First-principles data

| compound | symmetry | case | method | remark | result |
|---|---|---|---|---|---|
| monoclinic ZrO$_2$ | P2$_1$/c | Ta–C complex (Ta$_\text{Zr}$–C$_\text{O}$) | DFT (r2SCAN) | - | (-1/+5) thermodynamic transition level above the valence band edge 1.92 eV |
| zircon-type HfSiO$_4$ | - | Ti–F complex (Ti$_\text{Hf}$–F$_\text{O}$) | hybrid DFT (HSE06) | - | (0/+1) thermodynamic transition level above the valence band edge 3.25 eV; (0/+1) thermodynamic transition level below the conduction band edge 3.99 eV; (-1/0) thermodynamic transition level above the valence band edge 5.83 eV; (-1/0) thermodynamic transition level below the conduction band edge 1.41 eV; (-3/-1) thermodynamic transition level above the valence band edge 6.63 eV; (-3/-1) thermodynamic transition level below the conduction band edge 0.61 eV |
| A-type La$_2$O$_3$ | - | vacancy–Y complex (V$_\text{La}$–Y$_\text{La}$) | PBE0 | the host may rearrange around Y_La–v_La(0); the host may rearrange around Y_La–v_La(-1) | (-1/0) thermodynamic transition level above the valence band edge 1.30 eV |
| cubic Zn$_3$BeTe$_4$ (zinc beryllium telluride) | P$\bar{4}$3m | substitutional Li impurity at the Be site | r²SCAN+rVV10 with HSE06 band edges | - | (-1/0) thermodynamic transition level above the valence band edge 0.10 eV; (-1/0) thermodynamic transition level below the conduction band edge 2.68 eV |
| monoclinic NdEr$_3$S$_6$ (neodymium erbium sulfide) | P2$_1$/m | substitutional F impurity at the S site, Wyckoff position 2e at (0.48, 0.25, 0.11) | hybrid DFT (HSE06) | further charges may be stable; 4f levels left out | (0/+1) thermodynamic transition level above the valence band edge 1.76 eV; (0/+1) thermodynamic transition level below the conduction band edge 0.04 eV |
| monoclinic Cu$_2$Al$_2$Te$_3$S | C2 | substitutional N impurity at the Te site, 4c site (0.25, 0.72, 0.76) | hybrid DFT (HSE06) | - | (-1/0) thermodynamic transition level above the valence band edge 0.06 eV; (-1/0) thermodynamic transition level below the conduction band edge 2.00 eV |
| non-crystalline Al$_{42.86}$N$_{14.29}$O$_{42.86}$ | - | substitutional Cl impurity at the O site, mean value for the sites sampled | DFT (r2SCAN) | the same calculation in HSE06 failed its lab check in oxides; a learned potential made the glass | (0/+1) thermodynamic transition level above the valence band edge 3.66 eV; (-1/0) thermodynamic transition level above the valence band edge 3.52 eV; (-1/+1) thermodynamic transition level above the valence band edge 3.59 eV |
| Rb2Li14Pb3O14 | Immm | N on O's site, site 8l at 0 0.19 0.37 | r²SCAN with HSE06 band edges | further charges may be stable | (+2/+3) thermodynamic transition level above the valence band edge 0.78 eV; (+2/+3) thermodynamic transition level below the conduction band edge 2.65 eV; (0/+2) thermodynamic transition level above the valence band edge 1.06 eV; (0/+2) thermodynamic transition level below the conduction band edge 2.36 eV; (-1/0) thermodynamic transition level above the valence band edge 1.92 eV; (-1/0) thermodynamic transition level below the conduction band edge 1.51 eV |
| baddeleyite-type HfO$_2$ | - | La–In complex (La$_\text{Hf}$–In$_\text{Hf}$) | PBE0 | the host may rearrange around In_Hf–La_Hf(0) | (-2/0) thermodynamic transition level above the valence band edge 1.70 eV |
| monoclinic SiS$_2$ | P2$_1$/c | substitutional Cl impurity at the S site, Wyckoff position 4e at (0.25, 0.14, 0.49) | DD-RSH-CAM | further charges may be stable | (-1/+1) thermodynamic transition level above the valence band edge 3.10 eV; (-1/+1) thermodynamic transition level below the conduction band edge 1.85 eV |
| CoAs2 | P21/c | Ge on As's site, site 4e at 0.35 0.63 0.13 | r²SCAN with HSE06 band edges | - | (-1/0) thermodynamic transition level above the valence band edge 0.01 eV; (-1/0) thermodynamic transition level below the conduction band edge 0.27 eV |
| monoclinic Al$_2$Se$_3$ (aluminum selenide) | Cc | substitutional Be impurity at the Al site, 4a site at (0.16, 0.4, 0.49) | hybrid DFT (HSE06) | further charges may be stable | (-1/0) thermodynamic transition level above the valence band edge 0.48 eV; (-1/0) thermodynamic transition level below the conduction band edge 2.41 eV |